Calculated properties

We ran r2SCAN+rVV10 on CdPaBr6 (space group C2/m) and found that its effective mass of electrons at an angle of 4° to [10−1] is 1.2 mₑ, its effective mass of electrons at an angle of 4° to [101] is 1.7 mₑ and its electron effective mass along b is 6.5 mₑ.

When Ca2InSn5 (space group Pbam) is calculated with r2SCAN, the plasma frequency is 5.80 eV, the root mean square (RMS) electron velocity on the Fermi surface is 9.12 ×10⁵ m/s, the product of resistivity and mean free path is 14.4 ×10⁻¹⁶ Ω m², the ωp,min is 5.61 eV, the maximum plasma energy ħω_p is 6.02 eV and the electrical resistivity times electron mean free path (ρ·λ) for transport along the best axis is 13.4 ×10⁻¹⁶ Ω m².